First-principles data

1. C19H14NP (space group P-1, triclinic): r²SCAN+rVV10 average Bader volume per C atom 11.5 Å³, average Bader volume per H atom 6.7 Å³, average Bader volume per P atom 17.9 Å³, average Bader volume per N atom 21.2 Å³